We ran r2SCAN on Ta<sub>6</sub>VAl [Pm-3] and found that its average Bader volume of Ta is 18.5 Å^3, its average Bader volume of V is 12.9 Å^3 and its average Bader volume of Al is 14.3 Å^3.

We ran r2SCAN on TbB<sub>2</sub> [P6/mmm] and found that its average Bader volume of Tb is 14.8 Å^3 and its average Bader volume of B is 11.0 Å^3.

When Hf<sub>3</sub>TaC<sub>4</sub> [R-3m] is calculated with r2SCAN, the average Bader volume of Hf is 10.9 Å^3, the average Bader volume of Ta is 11.1 Å^3 and the average Bader volume of C is 13.2 Å^3.

We ran r2SCAN on La<sub>2</sub>Pt<sub>6</sub>As [C2/m] and found that its average Bader volume of La is 19.2 Å^3, its average Bader volume of Pt is 19.9 Å^3 and its average Bader volume of As is 15.2 Å^3.

When K<sub>2</sub>Sr<sub>2</sub>TeO<sub>6</sub> [C2/m] is calculated with r2SCAN, the average Bader volume of K is 21.1 Å^3, the average Bader volume of Sr is 17.6 Å^3, the average Bader volume of Te is 8.9 Å^3 and the average Bader volume of O is 17.4 Å^3.

We ran r2SCAN on ZrTiSnC [P6<sub>3</sub>mc] and found that its average Bader volume of Zr is 14.0 Å^3, its average Bader volume of Ti is 10.1 Å^3, its average Bader volume of Sn is 27.4 Å^3 and its average Bader volume of C is 14.4 Å^3.

We ran r2SCAN+rVV10 on C<sub>13</sub>H<sub>8</sub>Br<sub>2</sub>ClNO [P-1] and found that its average Bader volume of C is 9.7 Å^3, its average Bader volume of H is 5.9 Å^3, its average Bader volume of O is 16.6 Å^3, its average Bader volume of N is 13.9 Å^3, its average Bader volume of Br is 36.6 Å^3 and its average Bader volume of Cl is 30.8 Å^3.

We ran r2SCAN+rVV10 on CsDyZnSe3 [Cmcm] and found that its average Bader volume of Cs is 37.3 Å^3, its average Bader volume of Dy is 16.1 Å^3, its average Bader volume of Zn is 14.2 Å^3 and its average Bader volume of Se is 36.4 Å^3.

When Na2TeO3 [P21/c] is calculated with r2SCAN, the average Bader volume of Na is 8.4 Å^3, the average Bader volume of Te is 18.1 Å^3 and the average Bader volume of O is 17.1 Å^3.

We ran r2SCAN+rVV10 on CaLa<sub>2</sub>Te<sub>3</sub> [P-3m1] and found that its average Bader volume of Ca is 14.8 Å^3, its average Bader volume of La is 24.8 Å^3 and its average Bader volume of Te is 44.8 Å^3.

When Au<sub>4</sub>InSb [Cm] is calculated with r2SCAN, the average Bader volume of Au is 22.7 Å^3, the average Bader volume of In is 18.4 Å^3 and the average Bader volume of Sb is 23.5 Å^3.

When C<sub>15</sub>H<sub>13</sub>BrO<sub>5</sub>S [P-1] is calculated with r2SCAN+rVV10, the average Bader volume of C is 9.7 Å^3, the average Bader volume of H is 6.3 Å^3, the average Bader volume of O is 16.5 Å^3, the average Bader volume of S is 5.7 Å^3 and the average Bader volume of Br is 35.4 Å^3.

When Mg<sub>4</sub>PdAl [I422] is calculated with r2SCAN, the average Bader volume of Mg is 10.3 Å^3, the average Bader volume of Pd is 42.2 Å^3 and the average Bader volume of Al is 33.8 Å^3.

When Ni<sub>5</sub>Pt<sub>2</sub>Sb [Fmmm] is calculated with r2SCAN, the average Bader volume of Ni is 10.7 Å^3, the average Bader volume of Pt is 16.8 Å^3 and the average Bader volume of Sb is 16.0 Å^3.

We ran r2SCAN+rVV10 on TlYSe<sub>2</sub> [P6<sub>3</sub>/mmc] and found that its average Bader volume of Tl is 30.7 Å^3, its average Bader volume of Y is 15.2 Å^3 and its average Bader volume of Se is 34.1 Å^3.

When V<sub>6</sub>CrRu [Pm-3] is calculated with r2SCAN, the average Bader volume of V is 11.6 Å^3, the average Bader volume of Cr is 15.5 Å^3 and the average Bader volume of Ru is 20.7 Å^3.

When La<sub>2</sub>Ni<sub>3</sub>In<sub>5</sub> [Cmc2<sub>1</sub>] is calculated with r2SCAN, the average Bader volume of La is 22.3 Å^3, the average Bader volume of Ni is 17.9 Å^3 and the average Bader volume of In is 22.9 Å^3.

We ran r2SCAN+U+rVV10 on RbCoCl<sub>3</sub> [P6<sub>3</sub>/mmc] and found that its average Bader volume of Rb is 27.5 Å^3, its average Bader volume of Co is 10.2 Å^3 and its average Bader volume of Cl is 28.6 Å^3.

When Rb<sub>4</sub>La<sub>3</sub>BiS<sub>8</sub> [R-3m] is calculated with r2SCAN+rVV10, the average Bader volume of Rb is 28.3 Å^3, the average Bader volume of La is 21.5 Å^3, the average Bader volume of Bi is 23.0 Å^3 and the average Bader volume of S is 34.6 Å^3.

When MgGa<sub>5</sub> [Cmmm] is calculated with r2SCAN, the average Bader volume of Mg is 6.5 Å^3 and the average Bader volume of Ga is 20.2 Å^3.

We ran r2SCAN+U on Rb2NiRh3F12 [R-3m] and found that its average Bader volume of Rb is 30.0 Å^3, its average Bader volume of Ni is 8.6 Å^3, its average Bader volume of Rh is 12.9 Å^3 and its average Bader volume of F is 14.3 Å^3.

We ran r2SCAN on Ba2Mg5Ga3 [Ibam] and found that its average Bader volume of Ba is 30.4 Å^3, its average Bader volume of Mg is 14.8 Å^3 and its average Bader volume of Ga is 46.3 Å^3.

We ran r2SCAN on TaNb<sub>14</sub>Al [P4/mmm] and found that its average Bader volume of Ta is 18.9 Å^3, its average Bader volume of Nb is 17.9 Å^3 and its average Bader volume of Al is 17.1 Å^3.

We ran r2SCAN on EuNi<sub>9</sub>Si<sub>2</sub> [I4<sub>1</sub>/amd] and found that its average Bader volume of Eu is 16.6 Å^3, its average Bader volume of Ni is 11.9 Å^3 and its average Bader volume of Si is 10.9 Å^3.

We ran r2SCAN+rVV10 on CoSeI [Pmmn] and found that its average Bader volume of Co is 10.8 Å^3, its average Bader volume of Se is 21.8 Å^3 and its average Bader volume of I is 39.2 Å^3.

We ran r2SCAN+U+rVV10 on Rb2KCrI6 [R-3] and found that its average Bader volume of Rb is 32.1 Å^3, its average Bader volume of K is 21.6 Å^3, its average Bader volume of Cr is 11.8 Å^3 and its average Bader volume of I is 52.9 Å^3.

When CuPdTe<sub>4</sub> [P2/m] is calculated with r2SCAN+rVV10, the average Bader volume of Cu is 13.5 Å^3, the average Bader volume of Pd is 18.2 Å^3 and the average Bader volume of Te is 31.5 Å^3.

We ran r2SCAN+U on K<sub>2</sub>Mn(SO<sub>4</sub>)F<sub>3</sub> [Pbcn] and found that its average Bader volume of K is 20.3 Å^3, its average Bader volume of Mn is 7.6 Å^3, its average Bader volume of S is 3.5 Å^3, its average Bader volume of O is 16.7 Å^3 and its average Bader volume of F is 15.4 Å^3.

We ran r2SCAN on Ba<sub>3</sub>Pd<sub>7</sub>Au<sub>2</sub> [R-3m] and found that its average Bader volume of Ba is 23.6 Å^3, its average Bader volume of Pd is 19.9 Å^3 and its average Bader volume of Au is 20.8 Å^3.

We ran r2SCAN+rVV10 on AlSiTe<sub>3</sub> [P-31m] and found that its average Bader volume of Al is 8.3 Å^3, its average Bader volume of Si is 16.2 Å^3 and its average Bader volume of Te is 40.4 Å^3.

We ran r2SCAN+U on K<sub>2</sub>CaNiF<sub>6</sub> [Fm-3m] and found that its average Bader volume of K is 19.4 Å^3, its average Bader volume of Ca is 11.0 Å^3, its average Bader volume of Ni is 8.5 Å^3 and its average Bader volume of F is 15.0 Å^3.

When Ga<sub>4</sub>GeSe<sub>7</sub> [Pc] is calculated with r2SCAN+rVV10, the average Bader volume of Ga is 14.4 Å^3, the average Bader volume of Ge is 26.7 Å^3 and the average Bader volume of Se is 32.3 Å^3.